Calculated properties

With DFT (r2SCAN), we obtain for UCoTlS$_{3}$ [Cmcm] a sizes of spin moments (with spin-orbit coupling, Co) of 1.89 μB, a sizes of spin moments (with spin-orbit coupling, U) of 1.82 μB and a net spin moment (with spin-orbit coupling) of 0.11 μB per formula unit.
With DFT (r2SCAN), we obtain for Y$_{2}$C$_{3}$N$_{6}$ [C2/m] a static dielectric constant of 10.7.
Calculations on Ti$_{4}$MnNiZnMgO$_{12}$ [P1] with r2SCAN+U yield a density of 4.68 g/cm³ and an energy above competing phases of 12 meV/atom.
With DFT (r2SCAN), we obtain for PtEuSbO$_{6}$ [P$\bar{3}$1c] an electron density of states mass of 8.7 m_e, an effective density of conduction states at 300 K of 6.5e+20 per cm³, a distance to the next conduction band of its spin of 0.00 eV, a distance to the conduction bottom of the other spin of 2.66 eV, a hole mass of 3.6 m_e and a hole density of states mass of 4.6 m_e.
With DFT (r2SCAN), we obtain for Al$_{3}$IrTi$_{2}$ [P6$_{3}$/mmc] a lattice constant a of 5.145 Å and a lattice constant c of 8.112 Å.
With r2SCAN+rVV10, we obtain for melt-quenched amorphous Nb–Hf–O (16.5 at.% Nb, 14.1 at.% Hf and 69.4 at.% O) (remark: a learned potential made the glass) a harmonic heat capacity (500 K) of 0.428 J/(g K) and a harmonic heat capacity (600 K) of 0.443 J/(g K).
Calculations on AgNbAs$_{2}$O$_{8}$ [P$\bar{3}$m1] with DFT (r2SCAN) yield a field gradient Vzz (Ag) of -2.33 ×10²¹ V/m², a field gradient's asymmetry (Ag) of 0.00, a field gradient Vzz (Nb) of 1.27 ×10²¹ V/m², a field gradient's asymmetry (Nb) of 0.00, a quadrupole coupling size (Nb) of 9.83 MHz and a highest NQR line (Nb) of 1.64 MHz.
Calculations on Bi$_{2}$Pd$_{7}$La [I4/mmm] with DFT (r2SCAN) yield a mean Bader basin volume (La) of 17.8 Å³, a mean Bader basin volume (Pd) of 19.6 Å³ and a mean Bader basin volume (Bi) of 22.8 Å³.
Calculations on Fe substituting for Zn in chalcopyrite ZnGeP$_{2}$ [I$\bar{4}$2d] (growth conditions giving the lowest defect formation energy) with r2SCAN with HSE06 band edges yield a formation energy with Fermi level at valence band top (charge +2) of 1.40 eV, a formation energy with Fermi level at valence band top (charge +1) of 0.97 eV, a formation energy with Fermi level at valence band top (charge 0) of 1.12 eV, a formation energy with Fermi level at valence band top (charge -1) of 2.10 eV, a formation energy with Fermi level at valence band top (charge -2) of 4.25 eV and a formation energy with Fermi level at valence band top (charge -3) of 6.71 eV.
Calculations on P63/mmc RhTe(10-10) on Fm-3m PbSe(100) with r2SCAN+rVV10 yield a shortest distance across of 3.23 Å and an interface dipole of 0.21 eV.
With r2SCAN+rVV10, we obtain for TlAu$_{2}$Ba$_{6}$I$_{3}$ [C2/m] a states at the Fermi level of 0.45 per eV per atom.
With DFT (r2SCAN), we obtain for ordered ZnSn$_{0.5}$Ge$_{0.5}$N$_{2}$ [I$\bar{4}$] an electron effective mass of 0.14 m_e.
Calculations on AlNb$_{4}$C$_{3}$ MAX phase with r2SCAN + SOC (remark: The undoped crystal's own electrons and holes change the coefficient by 10 μV/K or more up to 10²¹ per cm³ at 300 K, up to 10²¹ at 600 K and up to 10²¹ at 900 K, and the second set's often at heavier doping and lower temperature too. Those values, of which some even have their sign reversed, hang on the overlap, and on giving electrons and holes the same relaxation time. r2SCAN can close a real gap. HSE06 gives these bands no gap) yield a undoped Seebeck coefficient (a, 300 K) of -12 μV/K, a undoped Seebeck coefficient (a, 600 K) of -24 μV/K and a undoped Seebeck coefficient (a, 900 K) of -34 μV/K.
Calculations on Al [Pa$\bar{3}$] with DFT (LDA) (remark: doubtful) yield a density of states within about 0.2 eV of the Fermi level of 0.408 states/eV per atom.
Calculations on Dy substituting for Mg in Nb$_{2}$Mg$_{4}$O$_{9}$ [P$\bar{3}$c1] (4d (1/3, 2/3, z) with z = 0.31) with r2SCAN with HSE06 band edges (remark: further charges may be stable) yield an emission width at 300 K (hole capture at charge 0) of 0.71 eV.
With DFT (r2SCAN), we obtain for Hf2TiTaN [P4/mmm] a theoretical band gap of 0.00 eV.
Calculations on melt-quenched amorphous GeAsSe (atomic ratio Ge:As:Se = 8:49:43) with a learned potential yield a density of 4.291 g/cm³, a number density of 33.784 atoms/nm³ and a mean coordination of 2.662.
Calculations on PtSe2 on BiTeCl with r2SCAN+rVV10 (remark: unreliable, as it has next to no gap) yield a binding energy of 11.01 meV/Å² and a spacing of 3.35 Å.
Calculations on amorphous Ge39Si8Te31.3Se21.7 with r2SCAN+D3 (remark: a learned potential made the glass) yield a formation energy of -0.043 eV/atom.
Calculations on NiTa$_{2}$P [P2$_{1}$/m] with DFT (r2SCAN) yield a states at Fermi level with spin-orbit coupling of 0.45 per eV per atom and a cohesive energy with spin-orbit coupling of 6.50 eV/atom.
Calculations on the (010) surface of AgInW2O8 [P2/c] (ending in 4 O over AgIn, from the bulk band edges) with DFT (r2SCAN) yield a surface ionization energy of 6.28 eV.
With DFT (r2SCAN), we obtain for Mg2ZrZn [Pmmm] a states at the Fermi level per eV per atom of its element (Zr 4d) of 1.28 and a states at the Fermi level per eV per atom of its element (Zn 3d) of 0.010.
With DFT (r2SCAN), we obtain for HfCaSi$_{2}$O$_{7}$ [C2] an elastic constant (C44) of 80.2 GPa, an elastic constant (C55) of 100 GPa, an elastic constant (C66) of 59.8 GPa, an elastic constant (C15) of -17.7 GPa, an elastic constant (C25) of 43.3 GPa and an elastic constant (C35) of 23.6 GPa.
With DFT (PBEsol), we obtain for OsMnBaO$_{6}$ [P$\bar{3}$1m] a volume of 14.1 Å³/atom.